{"compound": "type-II clathrate germanium", "system": "Ga substitutional (Ga_Ge), site 96g at 0.07 0.07 0.37", "method": "r²SCAN with HSE06 band edges", "transition level above valence band (0/-1) [eV]": 0.26, "transition level below conduction band (0/-1) [eV]": 1.16, "measured": "Ge (diamond, Fd-3m): defect level above the valence band = 0.011 eV (for Ga, acceptor), defect level above the valence band = 0.0108 eV (for Ga, acceptor)"}
{"compound": "ruthenium silver fluoride RuAgF6", "space_group": "R-3, rhombohedral", "system": "+2.4% uniaxial strain along [0001], other dimensions held", "method": "HSE06", "remark": "doubtful", "hole mass (harmonic mean over directions) [m_e]": 2.046}